formula  symmetry  method  unit cell volume [Å³]  number of formula units Z
Pb4SeS3  Pm-3m, No. 221  MACE-MPA-0 (machine-learned potential)  224.4  1